First-principles data

r2SCAN run on GeNi5P2 (Immm) finished: G = 57.2 GPa, tensile modulus = 155 GPa, Poisson ratio (ν) = 0.36, crystal density = 7.52 g/cm3, bulk modulus (K) = 179 GPa, universal elastic anisotropy index = 0.37